Computed values

formula; space group; case; functional; result; measured
Sr2CoSbO6; Fm-3m; no spin; r2SCAN+U; density 6.37 g/cm³; -
(TeOCl2)(Br2); P1, no. 1; -; DFT (r2SCAN); "density 3.28 g/cm³; energy above competing phases 101 meV/atom; cohesive energy 2.19 eV/atom"; -
manganese(II) hydrogen carbonate; P2_1/c, no. 14; -; r2SCAN+U+rVV10; "density 2.86 g/cm³; energy above competing phases 6 meV/atom"; -
PaRhAs; P6_3/mmc, no. 194; -; DFT (r2SCAN); "density 11.52 g/cm³; energy above competing phases 54 meV/atom; cohesive energy 5.94 eV/atom; states at Fermi level 0.65 per eV per atom"; -
Pt4Be3; I4_1/amd, no. 141; -; DFT (r2SCAN); "density 15.63 g/cm³; energy above competing phases -1 meV/atom; cohesive energy 5.60 eV/atom; states at Fermi level 0.24 per eV per atom"; -
PbSb2O6-type manganese(II) antimonate; -; -; r2SCAN+U; density 5.96 g/cm³; -
Pd7Se2; P21/c; -; DFT (PBE); "density 10.31 g/cm³; energy above competing phases 14 meV/atom; cohesive energy 3.63 eV/atom; states at Fermi level 0.54 per eV per atom"; -
rocksalt scandium monoselenide; -; -; DFT (r2SCAN); "density 5.06 g/cm³; energy above competing phases 33 meV/atom; cohesive energy 5.08 eV/atom; states at Fermi level 0.60 per eV per atom"; -
Lu4Fe3O12; C2, no. 5; -; r2SCAN+U; "density 8.06 g/cm³; energy above competing phases 63 meV/atom"; -
AlTiTaO6; P-42_1m, no. 113; -; DFT (r2SCAN); "density 6.26 g/cm³; energy above competing phases 25 meV/atom; cohesive energy 6.92 eV/atom"; -
Cs2Pb2Si4O11; P-1, no. 2; -; DFT (r2SCAN); "density 4.76 g/cm³; cohesive energy 5.53 eV/atom"; -
palladous bromide; R-3m, no. 166; -; DFT (r2SCAN); "density 5.54 g/cm³; energy above competing phases 67 meV/atom; cohesive energy 2.62 eV/atom"; "PdBr2 (P21/c): cohesive energy 2.47 eV per atom (heats of formation); PdBr2 (monoclinic, P21/c): density 5.173 g/cm³ (289 K)"
Cs2SrCdBr6; P-3m1, no. 164; -; DFT (r2SCAN); "density 4.01 g/cm³; energy above competing phases 22 meV/atom; cohesive energy 3.10 eV/atom"; -
Mn2MoO4; C2/m, no. 12; -; r2SCAN+U; density 5.10 g/cm³; -
LaPtSb; P4/nmm; -; DFT (PBE); "density 9.67 g/cm³; energy above competing phases 207 meV/atom; cohesive energy 5.13 eV/atom; states at Fermi level 0.41 per eV per atom"; -
Pd4Au3Hg; Im-3m, no. 229; -; DFT (r2SCAN); "density 15.25 g/cm³; energy above competing phases -17 meV/atom; cohesive energy 3.55 eV/atom; states at Fermi level 0.23 per eV per atom"; -